Ta₄Nb₅W (space group P4/mmm)
functional: r²SCAN
Ta-5d N(EF) per eV per Ta atom: 1.08
Nb-4d N(EF) per eV per Nb atom: 1.08
W-5d N(EF) per eV per W atom: 0.87

Sr₂Sb₂O₂Se₃ (space group C2/m)
functional: r²SCAN with spin–orbit coupling
valence-band spin-splitting energy: 0.00 meV
k-linear spin-splitting coefficient of the valence band: 0.00 eV Å
conduction-electron spin splitting: 0.00 meV
coefficient α of the linear-in-k spin splitting in the conduction band: 0.00 eV Å